amorphous Sb16As14Se70 | r²SCAN+rVV10 (remark: a learned potential made the glass) | S_vib at room temperature 5.29 k_B per atom | zero-point energy per atom 23.7 meV atom⁻¹
LaNiGe in I41md | PBEsol+DMFT | Sommerfeld coefficient γ 6.192 mJ/(mol K²)